Computed values

compound  symmetry  functional  result
hexagonal FeGa3O6  P-6m2  r²SCAN+rVV10  volume of the unit cell (10 atoms) 102.2 Å³; volume per atom 10.22 Å³
Ba2Rh2N3F3  Fmm2  DFT-PBE  volume of the conventional unit cell (Z = 4) 765.7 Å³
CoB  P-6m2  DFT (r2SCAN)  volume of the conventional unit cell (Z = 1) 16.37 Å³; volume per atom 8.183 Å³
trigonal NaMg2B6C6  P-31m  DFT (r2SCAN)  volume of the conventional unit cell (15 atoms) 157.1 Å³; volume per atom 10.47 Å³
luzonite-type InGa3As4  -  hybrid DFT (HSE06)  unit cell volume (8 atoms) 193.8 Å³
orthorhombic Hf4Ga3Al  Pmm2  DFT (r2SCAN)  cell volume 149.2 Å³; number of atoms in the cell 8
triclinic HgAl2SeTe3  P1  DFT-PBEsol  unit cell volume (Z = 1) 210.6 Å³; volume per atom 30.08 Å³
orthorhombic Hf3WSi8  Amm2  PET-OMat-S (machine-learned potential)  unit cell volume (Z = 2) 380.4 Å³
trigonal HfSnS4  P-3m1  vdW-DF-cx  volume of the unit cell 133.3 Å³; number of atoms in the cell 6; volume per atom 22.22 Å³
cubic Y2Pt6B  Fm-3m  PET-MAD-S 1.6 (machine-learned potential)  unit-cell volume (Z = 4) 591.7 Å³
HfTi5Sn4  P4/m  DFT-PBEsol  unit cell volume (10 atoms) 193.2 Å³; volume per atom 19.32 Å³
tetragonal PtZn8  I4/mmm  DFT-PBEsol  volume of the unit cell 247.7 Å³; number of formula units Z 2
orthorhombic PrAsTe  Pnma  DFT-PBE  unit cell volume (12 atoms) 336.1 Å³
Li3AlP2  Ibam  DFT (r2SCAN)  unit-cell volume (Z = 4) 395.5 Å³; volume per atom 16.48 Å³
tetragonal Mn2CuSnS4  I-42m  MACE-MPA-0 (machine-learned potential)  unit cell volume 354.9 Å³; number of formula units Z 2
NiCoAl5  R3m  DFT-PBEsol  conventional cell volume (hexagonal axes, Z = 3) 289.9 Å³; volume per atom 13.81 Å³
rhombohedral MgLa2TiO6  R-3  DFT-PBEsol  volume of the conventional unit cell (hexagonal axes) 359.5 Å³; number of atoms in the cell 30
Ga2NSb  P3m1  DFT-PBE  volume of the conventional unit cell 159.8 Å³; number of atoms in the cell 8
rhombohedral Nb4W3  R-3m  DFT (r2SCAN)  cell volume (hexagonal axes, Z = 3) 354.9 Å³; volume per atom 16.90 Å³
orthorhombic Cs2CuTaSe4  Fddd  r²SCAN+rVV10  unit-cell volume 2109 Å³; number of formula units Z 8; volume per atom 32.96 Å³
monoclinic LiLa2NbO6  P21/c  SevenNet-0 (machine-learned potential)  volume of the unit cell (Z = 2) 266.5 Å³; volume per atom 13.32 Å³
Li2Fe2(SO4)2F3  P1  r²SCAN+U  volume of the conventional unit cell (17 atoms) 183.4 Å³
hexagonal ZrSiC2  P63mc  DFT-PBEsol  unit cell volume 105.0 Å³; number of atoms in the cell 8
hexagonal SnC (tin carbide)  P-6m2  PET-MAD-S 1.6 (machine-learned potential)  volume of the unit cell (2 atoms) 28.52 Å³
K2ZnSn2Se6  P4/ncc  r²SCAN+rVV10  volume of the unit cell (Z = 4) 1299 Å³
monoclinic NbWS2Se2  Pm  rev-vdW-DF2  unit cell volume (12 atoms) 238.9 Å³
rhombohedral Co7BeSi3  R3m  DFT-PBEsol  volume of the unit cell (hexagonal axes) 331.0 Å³; number of formula units Z 3; volume per atom 10.03 Å³
tetragonal HfAu4  I4/m  DFT (r2SCAN)  volume of the unit cell 178.2 Å³; number of formula units Z 2
trigonal CaMg2Bi2  P-3m1  DFT (r2SCAN)  conventional cell volume 150.4 Å³; number of formula units Z 1
monoclinic LiMnVO4  Pc  r²SCAN+U  volume of the conventional unit cell (Z = 2) 192.6 Å³; volume per atom 13.76 Å³
trigonal Ba3VO3(BO3)  P-3  r²SCAN+U  unit cell volume (Z = 2) 392.7 Å³; volume per atom 17.85 Å³
hexagonal HfTiN2  P-6m2  DFT-PBE  unit-cell volume (4 atoms) 42.85 Å³